Computed values

r2SCAN+rVV10 run on monoclinic Na2Y2PaS6 (sodium yttrium protactinium sulfide) (C2/m) finished: hole effective mass at 12 degrees from the crystallographic a direction = 22 m₀, mh* along b = 44 m₀
r2SCAN+U+rVV10 run on NaCdVCl6 (P-31c) finished: mh (∥ ab) = 8.5 m₀